Computed values

Compound & Symmetry & Functional & Result \\
\hline
monoclinic indium titanium tin chloride (InTiSnCl$_6$) & No. 5 & r²SCAN+U+rVV10 & cell volume (Z = 2) 507.6 Å³ \\
LaYPtZn & Amm2 & HSEsol & cell volume 192.0 Å³; number of atoms in the cell 8 \\
rhombohedral MgZnC$_2$N$_4$ & No. 166 & r2SCAN & cell volume (hexagonal axes, 24 atoms) 257.2 Å³ \\
orthorhombic magnesium cobalt nickel germanide (Mg$_2$CoNiGe$_2$) & No. 72 & r2SCAN & cell volume (24 atoms) 372.2 Å³; volume per atom 15.51 Å³ \\
AlB2-type NbB$_2$ & No. 191 & r²SCAN+D3(BJ) & cell volume (Z = 1) 27.35 Å³ \\
Cu3Au-type TaIr$_3$ & - & PBE & cell volume (4 atoms) 60.25 Å³ \\
V5TcSi2 & P-4m2 & r2SCAN & cell volume (8 atoms) 102.4 Å³ \\
hollandite TiO2 & I4/m & r²SCAN+U & cell volume (Z = 8) 309.4 Å³ \\
NaZrO(PO4) & C2/c & r2SCAN & cell volume 410.2 Å³; number of atoms in the cell 32 \\
tetragonal Cu$_2$MgGeTe$_4$ & No. 121 & r²SCAN+rVV10 & cell volume (16 atoms) 448.3 Å³ \\
tetragonal Zn$_5$SSe$_4$ & No. 82 & PET-OMat-S (machine-learned potential) & cell volume 457.9 Å³; number of formula units Z 2; volume per atom 22.90 Å³ \\
cubic magnesium zirconium arsenide (MgZr$_3$As) & No. 221 & r2SCAN & cell volume 127.1 Å³; number of atoms in the cell 5 \\
tetragonal barium strontium titanium oxide (BaSr$_3$Ti$_4$O$_{12}$) & No. 123 & r2SCAN & cell volume 242.6 Å³; number of formula units Z 1; volume per atom 12.13 Å³ \\
cubic Li-Pd-In compound Li$_2$PdIn & No. 216 & r2SCAN & cell volume (16 atoms) 256.9 Å³; volume per atom 16.05 Å³ \\
CoPt3Ni2Ta3 & Imm2 & MACE-MPA-0 (machine-learned potential) & cell volume 277.0 Å³; number of formula units Z 2 \\
tetragonal barium lanthanum copper sulfide (BaLaCuS$_4$) & No. 107 & r2SCAN & cell volume 315.3 Å³; number of atoms in the cell 14 \\
trigonal cesium rubidium zirconium fluoride (CsRbZrF$_6$) & No. 156 & PET-MAD-S 1.6 (machine-learned potential) & cell volume 166.2 Å³; number of atoms in the cell 9 \\
Ti₃KO₅N & Cmcm & r²SCAN+rVV10 & cell volume 530.4 Å³; number of atoms in the cell 40; volume per atom 13.26 Å³ \\
orthorhombic lithium neodymium oxide (LiNdO$_2$) & No. 62 & r2SCAN & cell volume 222.6 Å³; number of formula units Z 4; volume per atom 13.91 Å³ \\
rock-salt PbSe & - & r2SCAN & cell volume 235.1 Å³; number of atoms in the cell 8 \\
ZrSi3S8 & P21/c & r²SCAN+rVV10 & cell volume 1108 Å³; number of formula units Z 4 \\
orthorhombic Pa-Ni-Pt compound PaNiPt$_2$ & No. 63 & r2SCAN & cell volume (Z = 4) 270.4 Å³ \\
TmVO3 & Pnma & r2SCAN & cell volume 217.6 Å³; number of atoms in the cell 20; volume per atom 10.88 Å³ \\
β-NaFeO2-type MgSiN$_2$ & - & PBE & cell volume (Z = 4) 173.8 Å³ \\
orthorhombic plutonium iridium phosphide (Pu$_3$Ir$_4$P$_4$) & No. 71 & r2SCAN & cell volume 386.3 Å³; number of atoms in the cell 22; volume per atom 17.56 Å³ \\
orthorhombic AlB$_3$N$_4$ & No. 44 & PBE+D3(BJ) & cell volume (Z = 2) 157.7 Å³ \\
orthorhombic C & No. 63 & r2SCAN & cell volume (24 atoms) 147.4 Å³; volume per atom 6.143 Å³ \\
GeH4 & Cmcm & LDA & cell volume (Z = 4) 150.6 Å³ \\
rhombohedral La-Hf-Fe compound La$_2$HfFe$_9$ & No. 166 & r2SCAN & cell volume (hexagonal axes, 36 atoms) 566.6 Å³ \\
triclinic NaAu(IO$_3$)$_4$ & No. 1 & r2SCAN & cell volume (18 atoms) 282.6 Å³ \\
rhombohedral copper chromium sulfide (CuCrS$_2$) & No. 166 & r²SCAN+rVV10 & cell volume (hexagonal axes) 218.4 Å³; number of atoms in the cell 12 \\
BaPd2InSb & P4/nmm & r²SCAN+rVV10 & cell volume (Z = 2) 243.4 Å³ \\